Computed values

rhombohedral Mn$_3$PtO$_8$ (space group R$\bar{3}$m), calculated at 300 K by r²SCAN+U+rVV10 -> force from third-order IFCs as % of that from second-order IFCs at classical thermal displacements 13, 100 × τ$_{4ph}$⁻¹/τ$_{total}$⁻¹ for heat-carrying modes 3, percentage of κ$_{lat}$ carried by phonon coherences 0.00
NaCaLuH6 (space group P-6), +1.6% biaxial strain in the (11-20) plane, other dimensions held by HSE06 (remark: doubtful) -> electron effective mass m* 1.02 m_0
B$_{0.967}$In$_{0.033}$P (space group P6$_3$mc), substitutionally disordered alloy by r²SCAN -> energy of mixing 63.2 meV atom⁻¹, enthalpic interaction parameter 3.924 eV per shared site, density 3.12 g/cc, relative excess volume V^E/V$_{Vegard}$ 0.1 %
sulvanite-type copper tantalum sulfide by r²SCAN -> largest squared electromechanical coupling factor for thickness-shear vibration 0.9 %, maximum clamped-film piezoelectric constant e$_{31}$,f 0.13 C m⁻², energy-harvesting figure of merit FOM_max 0.3 GPa
Bi2O2S (space group P-3m1), -2% biaxial strain in the (0001) plane by HSE06 -> softest optical mode frequency at q = 0 (negative if unstable) 64.46 cm-1
tetragonal Ga$_4$SnSb$_2$Se (space group I$\bar{4}$2m), Mn on the Ga site (Mn$_{Ga}$) by r²SCAN+rVV10 with HSE06 band edges (remark: further charges may be stable) -> (−/0) defect level above the top of the valence band 0.10 eV, (−/0) defect level below the bottom of the conduction band 0.57 eV
monoclinic C$_{18}$H$_{32}$CdN$_6$O$_8$ (space group C2), vacant C site (Va$_{C}$), 4c site at fractional coordinates (0.16, 0.72, 0.32), chemical potentials from the compound's predicted decomposition products by r²SCAN+rVV10 with HSE06 band edges (remark: further charges may be stable) -> defect formation energy at mid-gap 0.61 eV
Zr4CTe5 (space group C2/m) by r²SCAN+rVV10 -> average interband ε₂ between 800 and 2500 nm 15
orthorhombic Sr$_2$Cu$_5$Ga$_4$ (space group Fmmm) by r²SCAN -> CIE 1976 lightness 81, redness (a*) 0.00, CIELAB b* 5, CIELAB chroma C* 5
Sr2Cu4InGa3 (space group P-4m2) by r²SCAN -> Fermi-level DOS projected onto Sr 4d orbitals (per eV per Sr atom) 0.56, Fermi-level DOS projected onto Cu 3d orbitals (per eV per Cu atom) 0.11, Fermi-level DOS projected onto In 5s orbitals (per eV per In atom) 0.050, Fermi-level DOS projected onto In 5p orbitals (per eV per In atom) 0.47, Fermi-level DOS projected onto Ga 4s orbitals (per eV per Ga atom) 0.046, Fermi-level DOS projected onto Ga 4p orbitals (per eV per Ga atom) 0.64
cubic BaZn$_3$Sn$_4$O$_{12}$ (space group Im$\bar{3}$), Cr on the Sn site (Cr$_{Sn}$) by r²SCAN with HSE06 band edges -> emission linewidth at 300 K for electron capture by the +1 charge state 0.55 eV
Hf$_2$SnN MAX phase (space group P6$_3$/mmc) by r²SCAN -> (ρλ)_max (worst transport axis) 27.8 ×10⁻¹⁶ Ω m²
orthorhombic indium(III) selenide (space group Imm2), calculated at 600 K by r²SCAN+rVV10 -> force from third-order IFCs as % of that from second-order IFCs at classical thermal displacements 28, 100 × τ$_{4ph}$⁻¹/τ$_{total}$⁻¹ for heat-carrying modes 37, percentage of κ$_{lat}$ carried by phonon coherences 9
Ga2Al2As3Sb (space group Cmm2) by PBEsol -> E$_f$ -0.28 eV/atom
Rb2CeCuCl8 (space group P-1) by HSE06 -> calculated smallest direct gap 2.53 eV
orthorhombic Cs$_2$PdBi$_2$ (space group Cmcm) by r²SCAN+rVV10 -> ratio of bulk to shear moduli (K/G) 2.10, longitudinal speed of sound 2.06 km/s, transverse speed of sound 1.11 km/s, mean acoustic wave velocity 1.24 km/s, characteristic Debye temperature Θ 108 K, minimum lattice thermal conductivity 0.20 W m⁻¹ K⁻¹
Pnma dinickel germanide (001)/P6$_3$mc zinc oxide (11$\bar{2}$0) interface by r²SCAN+rVV10 -> shortest interfacial contact distance 1.94 angstrom, interfacial dipole -0.01 eV
monoclinic TiMoS$_3$ (space group P2$_1$/m) by r²SCAN -> G 63 GPa, Young modulus 156 GPa
PdLaO3 (space group R-3c) by r²SCAN -> unscreened plasma frequency 3.51 eV, rms Fermi velocity ⟨v_F²⟩^(1/2) 4.45 ×10⁵ m/s, figure of merit ρ$_{0λ}$ 19.0 ×10⁻¹⁶ Ω m², minimum unscreened plasma frequency 3.37 eV, maximum Drude plasma frequency 3.58 eV, product of resistivity and electron mean free path along the most favourable axis 18.5 ×10⁻¹⁶ Ω m²
trigonal TlBaBiBr$_6$ (space group P$\bar{3}$1c) by r²SCAN+rVV10 -> distance to the convex hull 74 meV atom⁻¹, atomisation energy per atom 3.15 eV/atom, density 4.82 g/cc, spin-orbit-corrected formation energy per atom -1.307 eV/atom
Fm$\bar{3}$m scandium nitride (100)/P4$_2$/nmc hafnium oxide (001) by r²SCAN+rVV10 with HSE06 band edges -> valence band lineup (ScN measured from HfO$_2$) 3.00 eV, conduction band lineup (ScN measured from HfO$_2$) -2.38 eV
MgZn3O4 (space group Pmn21), Mg 2p3/2 core level by HSE06 -> electron binding energy with the valence band edge E$_v$ taken as zero 46.98 eV
monoclinic RbCdPO$_4$ (space group P2$_1$/m), calculated at 300 K by r²SCAN -> intragrain lattice thermal conductivity along a for a grain size of 100 nm 1.1 W m⁻¹ K⁻¹, κ$_L$ ∥ b (within one 100 nm grain) 1.3 W m⁻¹ K⁻¹, lattice thermal conductivity κ$_L$ of an individual 100 nm crystallite along the c axis 0.81 W m⁻¹ K⁻¹
rhombohedral bismuth indate (space group R3c) by HSE06+BSE -> lowest direct exciton binding energy 0.435 eV, spectral position of the lowest-energy bright exciton 3.991 eV, refractive index at λ = 589 nm from the Bethe–Salpeter equation 2.577